Calculated properties

Calculations on ZnC4O4·2H2O [C2/c, no. 15] with r²SCAN yield an rms vibrational amplitude of zinc along a single axis at T = 298 K of 0.123 Å, an rms vibrational amplitude of hydrogen along a single axis at T = 298 K of 0.192 Å, an rms vibrational amplitude of carbon along a single axis at T = 298 K of 0.129 Å and an rms vibrational amplitude of oxygen along a single axis at T = 298 K of 0.148 Å.
With r²SCAN, we obtain for La4Ir6O19 [I23, no. 197] a n(O 2p) per atom summed over filled states of 4.8 and a DOS-weighted average of E − E_VBM over occupied O 2p states of -4.24 eV.